First-principles data

| Compound | Space group | System | Theory | Result |
|---|---|---|---|---|
| rhombohedral GdYIr3Ga | R3m, No. 160 | - | DFT (r2SCAN) | frequency of the lowest Γ-point optical mode (negative values denote imaginary frequencies) 56.45 cm-1 |
| Pt3AuAl8 | Pm-3m | - | rev-vdW-DF2 | frequency of the lowest Γ-point optical mode (negative values denote imaginary frequencies) 98.98 cm-1 |
| tetragonal Ti4RuPd | P4/mmm, No. 123 | - | MACE-MPA-0 (machine-learned potential) | frequency of the lowest Γ-point optical mode (negative values denote imaginary frequencies) 91.68 cm-1 |
| cubic Hf3Sn | Pm-3n, No. 223 | in the unit cell of Nb3Sn | PET-OMat-S (machine-learned potential) | frequency of the lowest Γ-point optical mode (negative values denote imaginary frequencies) 94.59 cm-1 |
| tetragonal Mg2HgS2Te | I-4m2, No. 119 | - | PET-OMat-S (machine-learned potential) | frequency of the lowest Γ-point optical mode (negative values denote imaginary frequencies) 38.33 cm-1 |
| rhombohedral Ca4N2ClI | R-3m, No. 166 | - | DFT (r2SCAN) | frequency of the lowest Γ-point optical mode (negative values denote imaginary frequencies) 64.53 cm-1; mean high-frequency relative permittivity 4.726; orientationally averaged refractive index in the long-wavelength limit 2.174; signed birefringence (n_ε − n_ω) -0.056 |
| orthorhombic BaAg2SnS4 | I222, No. 23 | - | hybrid DFT (HSE06) | frequency of the lowest Γ-point optical mode (negative values denote imaginary frequencies) 42.40 cm-1 |
| hexagonal PdCo3 | P-6m2, No. 187 | - | MACE-MPA-0 (machine-learned potential) | frequency of the lowest Γ-point optical mode (negative values denote imaginary frequencies) 93.28 cm-1 |